First-principles data

According to phonons at Γ and the response to a field (r²SCAN+rVV10), TlInSe2 (R-3m) (temperature: 600, carriers: electrons, doping: 19) has a static relative permittivity supplied to AMSET of 34.9 and an effective polar optical phonon energy ħω_po of 18 meV.
According to phonons at Γ and the response to a field (r²SCAN+rVV10), monoclinic PtI₂ (platinum(II) iodide) (C2/m) (temperature: 300, carriers: electrons, doping: 19) has a static relative permittivity supplied to AMSET of 7.0 and an effective polar optical phonon energy ħω_po of 15 meV.
At the phonons at Γ and the response to a field (r²SCAN+rVV10) level, AgScTe2 (R-3m) (temperature: 600, bands: hse06, carriers: electrons, doping: 19) shows a static relative permittivity supplied to AMSET of 28.2 and an effective polar optical phonon energy ħω_po of 19 meV.
At the phonons at Γ and the response to a field (r²SCAN+rVV10) level, Cu2Mg2Se3 (R-3m) (temperature: 300, bands: hse06, carriers: holes, doping: 19) shows a static relative permittivity supplied to AMSET of 17.9 and an effective polar optical phonon energy ħω_po of 30 meV.
At the phonons at Γ and the response to a field (r²SCAN) level, orthorhombic Be₄ZnS₅ (Imm2) (temperature: 300, bands: hse06, carriers: holes, doping: 19) shows a static relative permittivity supplied to AMSET of 7.5 and an effective polar optical phonon energy ħω_po of 62 meV.
According to phonons at Γ and the response to a field (r²SCAN+rVV10), tetragonal BeNH (beryllium imide) (P4/nmm) (temperature: 300, carriers: electrons, doping: 19) has a static relative permittivity supplied to AMSET of 5.3 and an effective polar optical phonon energy ħω_po of 126 meV.
According to phonons at Γ and the response to a field (r²SCAN+rVV10), hexagonal MoSe₂ (molybdenum diselenide) (P6₃/mmc) has a static relative permittivity supplied to AMSET of 13.2 and an effective polar optical phonon energy ħω_po of 38 meV.